Calculations on Sr2ZnIrO6 in I4/m with r2SCAN meta-GGA yield a density of 7.10 g/cm³ and a cohesive energy of 4.93 eV/atom.

Calculations on KLi2LuO3 in P3m1 with r2SCAN meta-GGA yield a density of 5.09 g/cm³, an energy above competing phases of 133 meV/atom and a cohesive energy of 4.85 eV/atom.

With r2SCAN meta-GGA, we obtain for LuBiTa2O8 in P2 a density of 9.53 g/cm³, an energy above competing phases of 25 meV/atom and a cohesive energy of 6.72 eV/atom.

With r2SCAN+rVV10, we obtain for Y2Pd3Te3 in Imm2 a density of 7.20 g/cm³ and a cohesive energy of 4.77 eV/atom.

With r2SCAN meta-GGA, we obtain for Cu2InGaS4 in I-42m a density of 4.61 g/cm³, an energy above competing phases of 3 meV/atom and a cohesive energy of 3.77 eV/atom.

Calculations on ScAlTe in P4/nmm with r2SCAN+rVV10 yield a density of 4.85 g/cm³, an energy above competing phases of 292 meV/atom, a cohesive energy of 4.21 eV/atom and a states at Fermi level of 0.61 per eV per atom.

With r2SCAN+rVV10, we obtain for Na2CaCl4 in Imma a density of 2.02 g/cm³, an energy above competing phases of 33 meV/atom and a cohesive energy of 3.79 eV/atom.

With r2SCAN meta-GGA, we obtain for Mn6Au2Sn in P4/mmm a density of 9.54 g/cm³, an energy above competing phases of 35 meV/atom, a cohesive energy of 3.49 eV/atom and a states at Fermi level of 0.34 per eV per atom.

With r2SCAN meta-GGA, we obtain for NaBeP in P6_3/mmc a density of 2.04 g/cm³, an energy above competing phases of -111 meV/atom and a cohesive energy of 3.34 eV/atom.

Calculations on mercury thioindate thiospinel with r2SCAN+rVV10 yield a density of 5.74 g/cm³, an energy above competing phases of -32 meV/atom and a cohesive energy of 3.27 eV/atom. Experiment gives it a density of 5.79 g/cm³ (spinel, directly measured density).

Calculations on GdNi3 in R-3m with DFT (PBE) yield a density of 9.44 g/cm³, an energy above competing phases of -6 meV/atom, a cohesive energy of 4.87 eV/atom and a states at Fermi level of 1.12 per eV per atom.

With r2SCAN meta-GGA, we obtain for Ti2V4H13 in Amm2 a density of 4.26 g/cm³, a cohesive energy of 3.39 eV/atom and a states at Fermi level of 0.292 per eV per atom.

With r2SCAN meta-GGA, we obtain for Pa2Ru3Ga in P6_3/mmc a density of 13.14 g/cm³, an energy above competing phases of 110 meV/atom, a cohesive energy of 6.27 eV/atom and a states at Fermi level of 0.78 per eV per atom.

Calculations on Ca2YCuS4 in C2/m with r2SCAN meta-GGA yield a density of 3.47 g/cm³, an energy above competing phases of 23 meV/atom and a cohesive energy of 5.02 eV/atom.

Calculations on ReMnB in Fmmm with r2SCAN meta-GGA yield a density of 12.81 g/cm³, an energy above competing phases of -10 meV/atom, a cohesive energy of 5.98 eV/atom and a states at Fermi level of 0.35 per eV per atom.

Calculations on alpha-ZrPt (without spin polarization) with r2SCAN meta-GGA yield a density of 12.42 g/cm³, a cohesive energy of 6.89 eV/atom and a states at Fermi level of 0.378 per eV per atom.

With r2SCAN+U, we obtain for Fe2O(PO4) in C2/c a density of 4.11 g/cm³ and an energy above competing phases of 2 meV/atom. Experiment gives Fe2O(PO4) (α, Pnma) a density of 4.039 g/cm³ (single crystal).

Calculations on Cr2Ti2CN3 in I4/mmm with r2SCAN meta-GGA yield a density of 5.66 g/cm³, a cohesive energy of 5.95 eV/atom and a states at Fermi level of 0.227 per eV per atom.

With DFT (PBEsol), we obtain for SrY3Pt2As4 in R3m a density of 7.66 g/cm³ and a states at Fermi level of 0.20 per eV per atom.

With rVV10, we obtain for brucite MDH in P-3m1 a density of 2.37 g/cm³. In experiments on it, the density is 2.39 g/cm³ (brucite).

Calculations on NaGe3 in Pm-3m with DFT (PBEsol) yield a density of 5.292 g/cm³, a mean distance to the nearest neighbour of 2.990 Å, a lattice constant a of 4.228 Å and a mean distance from the Ge site to its 12 nearest neighbours of 2.990 Å.

With DFT (PBE), we obtain for CuBe2 in Fd-3m a density of 5.02 g/cm³, an energy above competing phases of -33 meV/atom, a cohesive energy of 3.80 eV/atom and a states at Fermi level of 0.15 per eV per atom.

With r2SCAN meta-GGA, we obtain for Y2GaAl5 in Amm2 a density of 4.07 g/cm³, an energy above competing phases of 8 meV/atom, a cohesive energy of 4.12 eV/atom and a states at Fermi level of 0.31 per eV per atom.

With r2SCAN meta-GGA, we obtain for KAuTe in Cmme a density of 5.78 g/cm³, an energy above competing phases of 73 meV/atom and a cohesive energy of 2.88 eV/atom.

Calculations on Ba2MnIF5 in C2/m with r2SCAN meta-GGA yield a density of 4.87 g/cm³, an energy above competing phases of 67 meV/atom and a cohesive energy of 4.80 eV/atom.

With DFT (PBE), we obtain for CsPt in P6_3/mmc a density of 7.16 g/cm³, an energy above competing phases of -3 meV/atom, a cohesive energy of 3.16 eV/atom and a states at Fermi level of 0.54 per eV per atom.

Calculations on Si7B6O23 in Ima2 with r2SCAN meta-GGA yield a density of 1.21 g/cm³, an energy above competing phases of 41 meV/atom and a cohesive energy of 6.54 eV/atom.

Calculations on CsCo2F7 in P4/mmm with r2SCAN+U yield a density of 4.17 g/cm³ and an energy above competing phases of 0 meV/atom.

Calculations on LiOH·H2O in C2/m with r2SCAN+rVV10 yield a density of 1.59 g/cm³, an energy above competing phases of -20 meV/atom and a cohesive energy of 3.78 eV/atom. Experimentally, LiOH·H2O (C2/m) has a density of 1.51 g/cm³ (monoclinic).

With r2SCAN meta-GGA, we obtain for Dy3Ni6Al2 in Im-3m a density of 8.57 g/cm³, an energy above competing phases of -20 meV/atom and a states at Fermi level of 0.56 per eV per atom.

Calculations on cesium hexaiodohafnate (Cs2HfI6) in Fm-3m with r2SCAN+rVV10 yield a density of 5.16 g/cm³, an energy above competing phases of -69 meV/atom and a cohesive energy of 3.34 eV/atom.

Calculations on FePdO4 in Cmmm with r2SCAN meta-GGA yield a density of 6.47 g/cm³, a cohesive energy of 4.26 eV/atom and a states at Fermi level of 0.121 per eV per atom.